Within optB88-vdW, Cr5 Si3 (space group #140) is found to have a spin moment of Cr of 0.00 μB and a spin moment of Si of 0.00 μB.

YCrO4 (space group I41/amd) was studied in HSE06, where its spin moment of Cr equals 0.77 μB.